With r2SCAN, we obtain for Mg₁₆Al₁₃ intermetallic [Cm] an elastic stiffness C11 of 104 GPa, an elastic stiffness C12 of 30.8 GPa, an elastic stiffness C13 of 29.2 GPa, an elastic stiffness C22 of 90.7 GPa, an elastic stiffness C23 of 46.8 GPa and an elastic stiffness C33 of 85.3 GPa. With r2SCAN0, we obtain for WSr₁₆Si₇O₃₂ [P1] a formation energy per atom of -3.2 eV/atom. With optB88-vdW, we obtain for HfRuGe [P-6m2] an electronic density of states near the Fermi level (within about 0.4 eV) of 0.691 states/eV per atom. Calculations on TaW5 [Cmmm] (-2.4% uniaxial strain along [001]) with AM05 yield an electronic density of states near the Fermi level (within about 0.2 eV) of 0.362 states/eV per atom. Calculations on BaCoP (barium cobalt phosphide) [P2₁/c] with r2SCAN yield a formation energy per atom of -0.8 eV/atom. With r2SCAN, we obtain for Ca2NiSi2 [C2/m] a ħω_p of 3.57 eV, an rms band velocity at the Fermi level of 4.29 ×10⁵ m/s, a product of resistivity and mean free path of 17.9 ×10⁻¹⁶ Ω m², a ħω_p,min of 2.34 eV, a largest principal plasma frequency of 4.64 eV and a ρλ along the most favorable axis of 11.2 ×10⁻¹⁶ Ω m². With r2SCAN+U+rVV10, we obtain for MnHCl₄ [C2/c] a magnetic transition temperature (MFA) of 42 K, a paramagnetic Curie–Weiss temperature of -32 K, a magnon bandwidth W of 6.1 meV and a fastest spin-wave speed of 2.7 km s⁻¹. Calculations on KCuPu₂S₄ (potassium copper plutonium sulfide) [Cmcm] with r2SCAN yield an electron effective mass along a of 1.2 m_0, an electron effective mass along the c axis of 11 m_0 and a m_e*[010] of 13 m_0.